Calculated properties

Compound  Symmetry  System  Functional  Remark  Midgap formation energy [eV]
Cd2SeS  P-4m2  Se vacancy, in the growth that favours it most  r2SCAN+rVV10 with HSE06 band edges  further charges may be stable  1.25
In2CuPS2  No. 119  N on the S site (N_S), growth conditions giving the lowest defect formation energy  r2SCAN with HSE06 band edges  further charges may be stable  2.91
silver zinc indium selenide AgZnInSe3  No. 8  Mg on the In site (Mg_In), growth conditions giving the lowest defect formation energy  r2SCAN+rVV10 with HSE06 band edges  further charges may be stable  0.28
IrSiS  No. 14  P on the S site (P_S), growth conditions giving the lowest defect formation energy  r2SCAN with HSE06 band edges  -  1.28
strontium tin oxide Sr6SnO8  No. 225  Al on the Sn site (Al_Sn), growth conditions giving the lowest defect formation energy  r2SCAN with HSE06 band edges  further charges may be stable  1.92
orthopyroxene MgGeO3  -  missing Mg atom (v_Mg), Wyckoff 8c, x = 0.16, y = 0.12, z = 0.51, in the chemical potential limit that most favors the defect  r2SCAN with HSE06 band edges  further charges may be stable  3.15
GeSi2O6  No. 15  F on the O site (F_O), Wyckoff site 8f, x = 0.11, y = 0.12, z = 0.55, optimal growth conditions for forming this defect  r2SCAN with HSE06 band edges  -  1.19
bismuth zinc vanadium oxide BiZn2VO6  No. 2  interstitial H (H_i), growth conditions giving the lowest defect formation energy  r2SCAN with HSE06 band edges  -  0.44
copper scandium indium oxide Cu2ScInO4  No. 164  missing Cu atom (v_Cu), growth conditions giving the lowest defect formation energy  r2SCAN with HSE06 band edges  -  1.02
ordered SiSe1.5S0.5  No. 8  Fe on the Si site (Fe_Si), growth conditions giving the lowest defect formation energy  r2SCAN+rVV10 with HSE06 band edges  further charges may be stable  0.82
HgCu2SiTe3Se  No. 8  Te-on-Se antisite defect (Te_Se), growth conditions giving the lowest defect formation energy  r2SCAN+rVV10 with HSE06 band edges  -  -0.03
ordered Mg0.75Cd0.25Te  No. 215  Li on the Cd site (Li_Cd), growth conditions giving the lowest defect formation energy  r2SCAN+rVV10 with HSE06 band edges  further charges may be stable  0.23